DFT results

We ran r2SCAN on GaLiO₆Ti₂ (Cm) and found that its electronic permittivity by r2SCAN is 4.63.